Crystal & Space group & Case & Functional & Remark & Result \\
\hline
O1 Sr2 Te1 & Cmcm & - & r²SCAN+rVV10 & - & electron effective mass along c 0.25 mₑ; electron effective mass along [010] 0.49 mₑ; electron m* (∥ a) 0.66 mₑ \\
Nb1 Rh1 Ru1 Zn1 & F$\bar{4}$3m & - & DFT-r2SCAN & - & 4d-projected local density of states at the Fermi level per eV per niobium atom 0.075; 4d-projected local density of states at the Fermi level per eV per ruthenium atom 0.15; 4d-projected local density of states at the Fermi level per eV per rhodium atom 0.13; 3d-projected local density of states at the Fermi level per eV per zinc atom 0.002 \\
Al2 Au3 Pd1 & C2/m & - & DFT-r2SCAN & - & density of states at the Fermi level 0.27 per eV per atom \\
MnRuAl2 & P4/mmm & - & DFT-r2SCAN & - & 3d-projected local density of states at the Fermi level per eV per manganese atom 0.34; 4d-projected local density of states at the Fermi level per eV per ruthenium atom 0.29; 3p-projected local density of states at the Fermi level per eV per aluminum atom 0.088 \\
Pd2 Zn2 Zr1 & C2/m & - & DFT-r2SCAN & - & first-neighbor distance r(Zn–Zn) 2.49 Å; d$_{NN}$(Pd–Zn) 2.72 Å; d$_{NN}$(Zr–Pd) 2.79 Å \\
Cu2 Ga1 Pt5 & Pbam & - & DFT-r2SCAN & - & abs(C$_{Q}$) for Ga 18.6 MHz; Ga NQR frequency ν$_{NQR}$ (highest line) 10.1 MHz \\
B2 C2 Ca1 & I4/mcm & at a temperature of 300 K & DFT-r2SCAN & - & a-axis lattice thermal conductivity 45 W/m-K; LTC along the b-axis 45 W/m-K; κ$_{L}$,c 14 W/m-K \\
Hf1 K1 Li1 O3 & Cmcm & - & DFT-r2SCAN & - & EFG tensor eigenvalue V$_{zz}$ for K 3.57 ×10²¹ V/m²; quadrupole asymmetry parameter for potassium 0.36; abs(C$_{Q}$) for K 5.21 MHz; K NQR frequency ν$_{NQR}$ (highest line) 2.66 MHz; EFG tensor eigenvalue V$_{zz}$ for Li -0.137 ×10²¹ V/m²; quadrupole asymmetry parameter for lithium 0.55 \\
ZnTe (100) grown on monoclinic Ga$_{2}$O$_{3}$ (100) & - & - & r²SCAN+rVV10 & - & work of separation (WoS) 0.562 J/m^2; closest atomic contact across the interface 2.07 Å; interface dipole potential 0.620 eV \\
Im-3m Ta(100) on Fm-3m ScN(100) & - & - & r²SCAN+rVV10 & this method failed a lab check: work of separation & work of separation (WoS) 3.95 J/m^2 \\
SrP6N12H4 & Fmm2 & - & DFT-HSE06 & - & calculated VBM–CBM gap 6.1 eV \\
Fe1 Li2 O6 Pu1 & R3 & - & r²SCAN+U & - & basal-plane hole effective mass 4.6 mₑ; effective mass of holes in the c direction 2.3 mₑ \\
Fe7 Ge6 Sc4 & Im$\bar{3}$m & - & DFT-r2SCAN & - & EFG tensor eigenvalue V$_{zz}$ for Sc 4.79 ×10²¹ V/m²; quadrupole asymmetry parameter for scandium 0.00; abs(C$_{Q}$) for Sc 25.5 MHz; Sc NQR frequency ν$_{NQR}$ (highest line) 5.46 MHz; EFG tensor eigenvalue V$_{zz}$ for Ge 4.72 ×10²¹ V/m²; quadrupole asymmetry parameter for germanium 0.00 \\
CdSb2Se4 & C2/m & - & r²SCAN+rVV10 shifted to the HSE06 gap & - & calculated absorption onset energy minus bandgap 0.41 eV; E$_{onset}$ (direct absorption, α = 10/μm) 2.11 eV; direct absorption coefficient at 589 nm 9.3 per μm; photovoltaic efficiency limit of a 0.5 μm film from direct optical transitions 21.2 % \\
C3 Nb1 V5 & C2/m & - & DFT-r2SCAN & - & formation energy -0.5 eV atom⁻¹ \\
ZnIn8Bi2 & Immm & - & DFT-r2SCAN & - & formation energy 0.0 eV atom⁻¹ \\